Calculated properties

compound  space group  method  result
YbCd4O(BO3)3  Cm  r2SCAN meta-GGA  electron effective mass mn* (density of states) 14 m_e; conduction band effective density of states Nc at 300 K 1.3e+21 per cm³; ΔE to next CB (same spin) 1.73 eV; energy of the opposite-spin conduction band minimum above the CBM 1.81 eV; mh* 5.6 m_e; density-of-states mass md* for holes 7.9 m_e
orthorhombic SrLaCuAlO5  #57  r2SCAN meta-GGA  electron effective mass mn* (density of states) 2.1 m_e; conduction band effective density of states Nc at 300 K 7.8e+19 per cm³; ΔE to next CB (same spin) 0.51 eV; mh* 0.58 m_e; density-of-states mass md* for holes 1.8 m_e; NV (300 K) 6e+19 per cm³